Computed values

LuLaBr$_2$F$_4$ in R3m, no. 160 by r²SCAN+D3 → cell volume (hexagonal axes, 24 atoms) 445.0 Å³
ordered In$_{0.8}$Ga$_{0.2}$As in I$\bar{4}$, no. 82 by HSEsol → cell volume 529.2 Å³, number of atoms in the cell 20
brannerite-type V$_2$MgO$_6$ by r2SCAN → cell volume 202.1 Å³, number of formula units Z 2, volume per atom 11.23 Å³
Cu$_6$Pt$_3$NiSc$_6$ in P$\bar{6}$, no. 174 by PBEsol → cell volume (Z = 1) 261.8 Å³
Rb2PtBr4 in P4/mmm by rev-vdW-DF2 → cell volume 253.5 Å³, number of formula units Z 1
Zn$_2$HgMgS$_4$ in P3m1, no. 156 by MACE-MPA-0+D3(BJ) (machine-learned potential) → cell volume 173.8 Å³, number of formula units Z 1
Sr5Al9 in R-3m by r2SCAN → cell volume (hexagonal axes, Z = 3) 1060 Å³
GeZrSi$_2$O$_8$ in I$\bar{4}$, no. 82 by MACE-MPA-0 (machine-learned potential) → cell volume 237.4 Å³, number of formula units Z 2, volume per atom 9.893 Å³
Zr$_2$NaSbTe$_2$ in R$\bar{3}$m, no. 166 by r2SCAN → cell volume (hexagonal axes, 18 atoms) 492.5 Å³
ZnNi$_4$La in Cmmm, no. 65 by r2SCAN → cell volume 173.8 Å³, number of formula units Z 2, volume per atom 14.48 Å³
TiHf$_3$O$_8$ in C2/m, no. 12 by HSE06 → cell volume 287.7 Å³, number of formula units Z 2
Ba2Cu2ThSe5 in C2/m by r²SCAN+rVV10 → cell volume 525.8 Å³, number of formula units Z 2